When CuSe₄Ti₂ (No. 12) is calculated with DFT-HSE06, the magnitude of the largest Ti magnetic moment within atomic spheres is 0.45 μ_B.

We ran DFT-HSE06 on Ce₂O₄SeSi (No. 57) and found that its magnitude of the largest Ce magnetic moment within atomic spheres is 0.96 μ_B.

When MoO₄Rb₃ (No. 31) is calculated with DFT-HSE06, the magnitude of the largest Mo magnetic moment within atomic spheres is 0.39 μ_B.

We ran DFT-HSE06 on CaMnO₄Si (No. 63) and found that its magnitude of the largest Mn magnetic moment within atomic spheres is 4.09 μ_B.

When Ca₄Fe₃MnO₁₀ (No. 14) is calculated with DFT-HSE06, the magnitude of the largest Fe magnetic moment within atomic spheres is 3.98 μ_B, the magnitude of the largest Mn magnetic moment within atomic spheres is 3.20 μ_B and the magnitude of the largest O magnetic moment within atomic spheres is 0.17 μ_B.

We ran DFT-HSE06 on CuF₂Se₆ (No. 2) and found that its magnitude of the largest Cu magnetic moment within atomic spheres is 0.64 μ_B.

We ran DFT-HSE06 on rubidium iron pyrophosphate (RbFeP₂O₇) (No. 14) and found that its magnitude of the largest Fe magnetic moment within atomic spheres is 4.10 μ_B.

When F₄Fe₃O₂ (No. 65) is calculated with DFT-HSE06, the magnitude of the largest Fe magnetic moment within atomic spheres is 4.07 μ_B and the magnitude of the largest O magnetic moment within atomic spheres is 0.25 μ_B.